Simulation summary

crystal  symmetry  case  method  remark  result  experimental value
tetragonal Ti₂FePtSb₂  I4̄2d, tetragonal  -  r²SCAN  -  C11 249 GPa; C12 113 GPa; C13 105 GPa; C33 250 GPa; C44 70.0 GPa; C66 61.1 GPa  -
monoclinic NiPtBi₃  P2₁/m, monoclinic  ε_[001] = -0.75%, uniaxial  r²SCAN  -  DOS near E_F (about ±0.2 eV) 0.499 states/eV per atom  -
monoclinic SbAsTe₃  C2/m, monoclinic  -  derived from diffusion Monte Carlo on cohesion (with LDA's fixed nodes) and from the RPA on formation and cohesion (on r²SCAN's orbitals)  -  RPA underestimation of the cohesive energy 0.10 eV per atom  -
β-Al0.5In0.5GaO3/β-Al1.5In0.5O3 on β-Al1.5In0.5O3(−201)  -  -  a dielectric-dependent hybrid with spin–orbit coupling  this method failed a lab check: barrier for holes  valence band lineup (first layer measured from the second layer) 0.449 eV  -
tetragonal Ta₂NiPt  P4mm, tetragonal  -  r²SCAN  -  Ni-site V_zz -3.11 ×10²¹ V/m²; nickel electric field gradient (EFG) asymmetry parameter 0.00; magnitude of C_Q(Ni) 12.2 MHz; highest nuclear quadrupole resonance frequency of nickel 6.09 MHz  -
Sr2GaAl  R3m  -  r²SCAN  -  magnetic moment per atom 0.00 μ_B/atom  -
RaF2  Fm-3m  -  r²SCAN  -  hydrostatic pressure coefficient of the energy gap 60.9 meV/GPa; theoretical volume deformation potential of the band gap a_V -3.38 eV; theoretical change in the smallest direct energy gap per unit volumetric strain -4.30 eV; hydrostatic bulk modulus 55.5 GPa  -
cubic nickel(II) orthosilicate  Fd3̄m, cubic  -  r²SCAN+D4  -  ΔE_f -2.00 eV per atom  formation enthalpy -328 kcal/mol (spinel, 298 K)
monoclinic Zr₆AsS₄  C2/m, monoclinic  wavelength: 633, thickness: 10  r²SCAN, from the optical spectrum  -  free-carrier plasma frequency ω_p 2.39 eV  -
cubic BaHg₄F₁₂  Im3̄m, cubic  -  r²SCAN  -  Ba 5d projected DOS at the Fermi level (states/eV per Ba atom) 0.006; Hg 5d projected DOS at the Fermi level (states/eV per Hg atom) 0.44; F 2p projected DOS at the Fermi level (states/eV per F atom) 0.25  -
monoclinic BaS₈  C2/c, monoclinic  -  r²SCAN  -  B_0 13 GPa  -
rhombohedral La₆Ru₂RhAu  R3, rhombohedral  -  r²SCAN  metallic, and in good metals electrons carry most of the heat  Pugh's ratio B/G 2.65; longitudinal wave velocity 2.77 km/s; transverse speed of sound 1.39 km/s; Debye sound velocity v_D 1.55 km/s; Debye temperature 149 K; minimum lattice thermal conductivity κ_min 0.32 W/m-K  -
tetragonal TiTaGe  P4/nmm, tetragonal  -  AM05  -  theoretical energy band gap 0.00 eV  -
rhombohedral Ag₂CaSnCl₆  R3, rhombohedral  fixed Ag₂PbSnCl₆ cell  r²SCAN  -  mean NN distance 2.718 Å; average distance from the Ca site to its 6 nearest neighbors 2.799 Å  -
Na2PdH6  Fm-3m  -  r²SCAN shifted to the HSE06 gap  -  long-wavelength refractive index 1.91; clamped-ion dielectric permittivity ε(∞) 3.64; real refractive index (589 nm) 1.97; Abbe number (ν_d) 19; optical absorption edge at 1 μm⁻¹ (direct transitions only) 4.70 eV; theoretical E_onset − E_g 0.85 eV  -
Fe3Co  R-3m  -  r²SCAN  -  electronic density of states at the Fermi level N(E_F) 0.32 per eV per atom  -
Fm-3m Al(110) on Pm-3m Ca3SnO(110)  -  -  r²SCAN+rVV10 with HSE06 band edges  this method failed a lab check: a barrier's change between two metals on one substrate  E_c − E_F at the interface 0.58 eV; E_F − E_v at the interface -0.34 eV  -
WOCl4  I4  -  r²SCAN+rVV10  -  C16 1.6 GPa  -
Cu2HgGeSe3S  Cm  (11-1) surface, ending in S over Cu and, on the other side, ending in Hg over Se  r²SCAN  -  average surface energy 0.50 J/m2; mean surface stress (f_xx + f_yy)/2 (tension positive) 0.8 N/m  -
monoclinic Ga₃AsTe₂Se  Cm, monoclinic  electrons as charge carriers  r²SCAN with spin–orbit coupling  The undoped crystal's own electrons and holes change the coefficient by 10 μV/K or more up to 10¹⁸ per cm³ at 900 K, and the second set's often at heavier doping and lower temperature too. Those values hang on the gap, and on giving electrons and holes the same relaxation time. r2SCAN usually makes a gap too narrow. HSE06 gives these bands a gap of 1.31 eV  maximum PF/τ at 300 K with a Seebeck coefficient of at least 100 μV/K in magnitude 7.4 ×10¹⁰ W/(m K² s)  -
orthorhombic Co₂Ni₃Cu₂Al₇  Amm2, orthorhombic  -2% (010) biaxial strain  r²SCAN  -  average volume per atom 11.5 A^3/atom  -
Tl4GeCl6  Cc  -  r²SCAN+rVV10  -  per-atom electron population of the occupied Cl(3p) states 5.4; Cl 3p-band center vs. VBM (occupied states) -1.96 eV  -
Hf2ZrO  Cc  -  Eliashberg theory (on r²SCAN's linear response, with PBEsol's spin-orbit correction)  -  Sommerfeld coefficient γ (r2SCAN, SOC-corrected where applicable) 3.04 mJ/(mol K²); superconducting transition temperature from anisotropic Eliashberg theory in r2SCAN, including any correction for spin-orbit coupling 0.0 K; dimensionless e-ph coupling constant 0.21; T_c (isotropic Migdal–Eliashberg) 0.0 K; λ⟨ω²⟩ (r2SCAN, with any SOC correction) 107 meV²; r2SCAN logarithmically averaged phonon energy ħω_log, with the spin-orbit coupling correction if any 16.4 meV  -
cadmium metagermanate ilmenite  R3̄, rhombohedral  for T = 300 K  r²SCAN  -  κ_L 8.8 W/m-K; isotopically pure lattice thermal conductivity 9.0 W/m-K; κ_L at 100 nm grain size 5.3 W/m-K; lattice thermal diffusivity (D_lat) 3.2 mm²/s; volumetric heat capacity at constant volume 2.77 MJ/(m³ K); heat-capacity-weighted mean anharmonic linewidth relative to frequency (%) 1.8  -
Zr(H2PO4)(PO4)·2H2O  P21  -  r²SCAN+rVV10 and r²SCAN  -  electron–LO-phonon coupling constant α_e 11.3; mean polar LO phonon energy 72 meV  -
monoclinic MnGa₄O₈  C2/m, monoclinic  -  r²SCAN+U  -  C46 -10.1 GPa  -
rhombohedral ordered Hf₀.₂Ti₀.₈C  R3̄m, rhombohedral  -  SevenNet-l3i5 (machine-learned potential)  -  ΔE_f -0.90 eV per atom  -
tetragonal ScNbPt₆  P4/mmm, tetragonal  -  r²SCAN  -  Im ε_inter at ħω = 0.5 eV 21; Im ε_inter at ħω = 0.75 eV 27; Im ε_inter at ħω = 1 eV 33; Im ε_inter at ħω = 1.25 eV 30; Im ε_inter at ħω = 1.5 eV 29; Im ε_inter at ħω = 2 eV 41  -
Sr3BiN  Pm-3m  (110) surface, ending in half a plane of Sr over SrBiN  r²SCAN+rVV10  The ionisation energy lies outside the usual range, so it may be wrong  offset of the empty surface band minimum below the bulk CBM 0.36 eV; scalar surface stress ½ Tr f (positive if tensile) 0.5 N/m  -
rhombohedral silver bismuth disulfide  R3̄m, rhombohedral  -  HSE06 with spin–orbit coupling  -  intrinsic S at 600 K 128 μV K⁻¹; intrinsic S at 900 K 146 μV K⁻¹  -
tetragonal NiCoCrO₄  P4₁22, tetragonal  -  r²SCAN+U  -  Pugh's ratio B/G 3.69; longitudinal wave velocity 7.14 km/s; transverse speed of sound 3.18 km/s; Debye sound velocity v_D 3.59 km/s; Debye temperature 495 K; minimum lattice thermal conductivity κ_min 1.6 W/m-K  -
tetragonal TaFe₂Rh  I4/mmm, tetragonal  -  vdW-DF-cx+SOC  -  theoretical energy band gap 0.00 eV  -